Calculated properties

We ran HSE06 on MgPt2O6 [No. 162] and found that its max. abs. magnetic moment per O atom (within atomic spheres) is 0.24 Bohr magnetons and its max. abs. magnetic moment per Pt atom (within atomic spheres) is 0.22 Bohr magnetons.
We ran HSE06 on Li4RhSiO6 [No. 5] and found that its max. abs. magnetic moment per Rh atom (within atomic spheres) is 0.56 Bohr magnetons and its max. abs. magnetic moment per O atom (within atomic spheres) is 0.11 Bohr magnetons.
When K2NaCeCl6 [No. 14] is calculated with HSE06, the max. abs. magnetic moment per Ce atom (within atomic spheres) is 0.98 Bohr magnetons.
We ran HSE06 on V2Si2O7 [No. 2] and found that its max. abs. magnetic moment per V atom (within atomic spheres) is 1.55 Bohr magnetons.
We ran HSE06 on KCo2RhCl8 [No. 148] and found that its max. abs. magnetic moment per Co atom (within atomic spheres) is 2.56 Bohr magnetons.
Measurements on NdMn2O5 (phase not stated) find an ordered moment of 2.9 μB (for Mn, 1.5 K, Mn3+ site, helical order, neutron diffraction). We ran HSE06 on NdMn2O5 [No. 55] (remark: 4f moments left out) and found that its max. abs. magnetic moment per Mn atom (within atomic spheres) is 3.28 Bohr magnetons.
When Co2NiGe2 [Pmma] is calculated with HSE06, the max. abs. magnetic moment per Co atom (within atomic spheres) is 1.30 Bohr magnetons and the max. abs. magnetic moment per Ni atom (within atomic spheres) is 0.41 Bohr magnetons.
When Li2Mn2Cl7 [C2/m] is calculated with HSE06, the max. abs. magnetic moment per Mn atom (within atomic spheres) is 4.09 Bohr magnetons.
When K2UI2Br4 [No. 12] is calculated with HSE06, the max. abs. magnetic moment per U atom (within atomic spheres) is 1.94 Bohr magnetons.
We ran HSE06 on TlFeCl3 [C2/m] and found that its max. abs. magnetic moment per Fe atom (within atomic spheres) is 3.48 Bohr magnetons.
We ran HSE06 on W3O8 [P2/c] and found that its max. abs. magnetic moment per W atom (within atomic spheres) is 0.83 Bohr magnetons.
When Ba4YFe3O12 [No. 2] is calculated with HSE06, the max. abs. magnetic moment per Fe atom (within atomic spheres) is 3.16 Bohr magnetons and the max. abs. magnetic moment per O atom (within atomic spheres) is 0.21 Bohr magnetons.
We ran HSE06 on CsMoO(P2O7) [No. 14] and found that its max. abs. magnetic moment per Mo atom (within atomic spheres) is 0.42 Bohr magnetons.
We ran HSE06 on ZnCoF4 [No. 15] and found that its max. abs. magnetic moment per Co atom (within atomic spheres) is 2.65 Bohr magnetons.
We ran HSE06 on Ba5IrBr5 [No. 12] and found that its max. abs. magnetic moment per Ir atom (within atomic spheres) is 0.20 Bohr magnetons.
When Ba3YNb2O9 [No. 164] is calculated with HSE06, the max. abs. magnetic moment per Nb atom (within atomic spheres) is 0.18 Bohr magnetons.
When CrTi6O12 [No. 2] is calculated with HSE06, the max. abs. magnetic moment per Cr atom (within atomic spheres) is 2.46 Bohr magnetons and the max. abs. magnetic moment per Ti atom (within atomic spheres) is 0.70 Bohr magnetons.
When Fr2MoCl6 [Fm-3m] is calculated with HSE06, the max. abs. magnetic moment per Mo atom (within atomic spheres) is 1.40 Bohr magnetons.
We ran HSE06 on Cu2V3Sb(PO4)6 [No. 1] and found that its max. abs. magnetic moment per V atom (within atomic spheres) is 1.51 Bohr magnetons and its max. abs. magnetic moment per Cu atom (within atomic spheres) is 0.78 Bohr magnetons.
When Ba4La2Cu7O15 [No. 65] is calculated with HSE06, the max. abs. magnetic moment per Cu atom (within atomic spheres) is 0.69 Bohr magnetons.
When Bi3WO7 [No. 5] is calculated with HSE06, the max. abs. magnetic moment per W atom (within atomic spheres) is 0.36 Bohr magnetons.
When Na2CrMoO4 [No. 10] is calculated with HSE06, the max. abs. magnetic moment per Cr atom (within atomic spheres) is 2.50 Bohr magnetons and the max. abs. magnetic moment per Mo atom (within atomic spheres) is 1.64 Bohr magnetons.
When InCrO2 [R-3m] is calculated with HSE06, the max. abs. magnetic moment per Cr atom (within atomic spheres) is 2.47 Bohr magnetons.
We ran HSE06 on Cu2NiGeO4 [No. 42] and found that its max. abs. magnetic moment per Ni atom (within atomic spheres) is 1.63 Bohr magnetons.
We ran HSE06 on Cd5V3O(PO4)6 [No. 15] and found that its max. abs. magnetic moment per V atom (within atomic spheres) is 1.50 Bohr magnetons and its max. abs. magnetic moment per O atom (within atomic spheres) is 0.10 Bohr magnetons.
When 4Hc-TaSe2 [P63mc] is calculated with HSE06, the max. abs. magnetic moment per Ta atom (within atomic spheres) is 0.45 Bohr magnetons.
When Na2Co2B12O21 [No. 15] is calculated with HSE06, the max. abs. magnetic moment per Co atom (within atomic spheres) is 2.61 Bohr magnetons.
When LaMnO3 (Pnma) is measured, the ordered moment is 3.7 μB (for Mn). When LaMnO3 [Pnma] is calculated with HSE06 (remark: The relaxation evened out unequal bonds, which can close an insulator's gap, so this zero is probably false), the max. abs. magnetic moment per Mn atom (within atomic spheres) is 3.51 Bohr magnetons.
We ran HSE06 on InTiSe2 [No. 187] and found that its max. abs. magnetic moment per Ti atom (within atomic spheres) is 0.44 Bohr magnetons.
When Sr3Co2AmO8 [P1] is calculated with HSE06 (remark: In HSE06's run a moment on Co fell from 1.51 to 0.12 μB. In many like cases that we examined, a state that kept its moment lay lower in HSE06, so this gap may be a higher state's, and far off), the max. abs. magnetic moment per Am atom (within atomic spheres) is 4.63 Bohr magnetons, the max. abs. magnetic moment per Co atom (within atomic spheres) is 3.00 Bohr magnetons and the max. abs. magnetic moment per O atom (within atomic spheres) is 0.16 Bohr magnetons.
We ran HSE06 on LiCrP2O7 [No. 5] and found that its max. abs. magnetic moment per Cr atom (within atomic spheres) is 2.45 Bohr magnetons.
We ran HSE06 on K2(O2)F2 [No. 14] and found that its max. abs. magnetic moment per O atom (within atomic spheres) is 0.56 Bohr magnetons.